First-principles data

We ran HSE06 on In3Ga2P2As3(010) (space group No. 8) (d_slab = 6.2 Å) and found that its surface electron affinity (EA) is 4.44 eV.
When C4H14F2N2O10P2U2(001) (space group No. 2) (terminated by H (out of NHF), with NF (out of NHF) and H beneath, from the bulk band edges) is calculated with HSE06, the surface electron affinity (EA) is 2.79 eV.
We ran r²SCAN+rVV10 on Sr2PbO4-type cadmium orthostannate(010) (d_slab = 9.9 Å) and found that its surface electron affinity (EA) is 4.92 eV.
When CuMg5O6(10-1) (space group No. 12) (O-terminated, with CuMg5O4 beneath, from the bulk band edges) is calculated with r2SCAN, the surface electron affinity (EA) is 3.39 eV.
We ran r²SCAN+rVV10 on Sr8N4S(311) (space group No. 216) (terminated by a half-occupied layer of Sr, with N, 2 Sr, Sr and Sr beneath, from the bulk band edges) and found that its surface electron affinity (EA) is 1.70 eV.
When ordered Mg0.5Hg0.5S(010) (space group No. 8) (d_slab = 3.8 Å) is calculated with WC, the surface electron affinity (EA) is 3.33 eV.
When the (20-1) surface of Y2O2(SO4) (yttrium oxysulfate) (space group No. 15) (terminated by 2 O, with O beneath, from the bulk band edges) is calculated with r2SCAN, the surface electron affinity (EA) is 1.22 eV.
When the (100) surface of Na2UO2(BO3) (space group Cmcm) (ending in NaO over UO3B, from the bulk band edges) is calculated with r²SCAN+U, the surface electron affinity (EA) is 2.32 eV.